First-principles data

We ran DFT-r2SCAN on La2Pt3InSn4 (P-4m2) and found that its ε″ (interband, 3 eV) is 13 and its ε″ (interband, 5 eV) is 7.9.
We ran DFT-r2SCAN on NaPd6Si4 (P-6m2) and found that its ε″ (interband, 3 eV) is 13 and its ε″ (interband, 5 eV) is 5.9.
When Sc3Hf3NbN8 (R-3m) is calculated with DFT-r2SCAN, the ε″ (interband, 0.5 eV) is 4.4, the ε″ (interband, 0.75 eV) is 7.2, the ε″ (interband, 1 eV) is 3.8, the ε″ (interband, 1.25 eV) is 1.6, the ε″ (interband, 1.5 eV) is 1.2 and the ε″ (interband, 2 eV) is 0.43.
We ran DFT-r2SCAN on YAu2 (I4/mmm) and found that its ε″ (interband, 0.5 eV) is 6.7, its ε″ (interband, 0.75 eV) is 9.3, its ε″ (interband, 1 eV) is 11, its ε″ (interband, 1.25 eV) is 15, its ε″ (interband, 1.5 eV) is 21 and its ε″ (interband, 2 eV) is 21.
When Sr2Ir3Sb4 (Fmmm) is calculated with DFT-r2SCAN, the ε″ (interband, 0.5 eV) is 9.7, the ε″ (interband, 0.75 eV) is 12, the ε″ (interband, 1 eV) is 12, the ε″ (interband, 1.25 eV) is 18, the ε″ (interband, 1.5 eV) is 17 and the ε″ (interband, 2 eV) is 19.
We ran DFT-r2SCAN on V2Os3Si2 (R3m) and found that its ε″ (interband, 3 eV) is 28 and its ε″ (interband, 5 eV) is 14.
When MgTaZn2 (P4/mmm) is calculated with DFT-r2SCAN, the ε″ (interband, 3 eV) is 24 and the ε″ (interband, 5 eV) is 8.5.
We ran DFT-r2SCAN on NbVW (Cmme) and found that its ε″ (interband, 3 eV) is 19 and its ε″ (interband, 5 eV) is 17.
We ran DFT-r2SCAN on Y5Au4Al (P4/mmm) and found that its ε″ (interband, 3 eV) is 8.6 and its ε″ (interband, 5 eV) is 5.7.
When Y2Sc3 (I4/mmm) is calculated with DFT-r2SCAN, the ε″ (interband, 3 eV) is 8.2 and the ε″ (interband, 5 eV) is 3.7.
We ran DFT-r2SCAN on Pd3Au2In2 (C2/m) and found that its ε″ (interband, 0.5 eV) is 48, its ε″ (interband, 0.75 eV) is 16, its ε″ (interband, 1 eV) is 15, its ε″ (interband, 1.25 eV) is 16, its ε″ (interband, 1.5 eV) is 12 and its ε″ (interband, 2 eV) is 10.
We ran r2SCAN+rVV10 on Y3AlC3 (Pmma) and found that its ε″ (interband, 0.5 eV) is 23, its ε″ (interband, 0.75 eV) is 22, its ε″ (interband, 1 eV) is 18, its ε″ (interband, 1.25 eV) is 15, its ε″ (interband, 1.5 eV) is 13 and its ε″ (interband, 2 eV) is 11.